DFT results

Crystal  Space group  Functional  Spectral reflectance R(λ) at 450 nm [%]  Spectral reflectance R(λ) at 550 nm [%]  Spectral reflectance R(λ) at 633 nm [%]  Spectral reflectance R(λ) at 650 nm [%]
CaLa2AlN  P4/mmm  r²SCAN+rVV10  47  50  48  47
B2 ScPt  Pm-3m, no. 221  r2SCAN  13  56  64  64
TaPd8Al2  Immm, no. 71  r2SCAN  58  57  57  57
TmPt2B  P6222, no. 180  r2SCAN  43  50  47  47
LaCu2Zn  R3m  r2SCAN  52  59  67  68
Y2Pd2B2CN  P4mm, no. 99  r2SCAN  36  33  33  33
Ti4MoRu3  P4/mmm, no. 123  r2SCAN  56  60  60  59
Y6SbAs2P3  C2/m, no. 12  r2SCAN  34  35  36  37
Ti3C2N  Immm, no. 71  r2SCAN  42  37  34  34
ZrNb3B4  Pmm2, no. 25  r2SCAN  45  47  50  51
RhIrIn2  P4/mmm, no. 123  r2SCAN  41  47  50  51
Ca3AgSi3  C2/m, no. 12  r2SCAN  46  41  40  39
Ca2IrGa3  R-3m, no. 166  r2SCAN  45  58  62  63
RhIr2InB  P4/mmm  r2SCAN  51  57  57  57
YPd4Sn  Pbam, no. 55  r2SCAN  50  52  57  58
ordered Zr0.5Ti0.5Ga  P4/mmm, no. 123  r2SCAN  47  46  50  51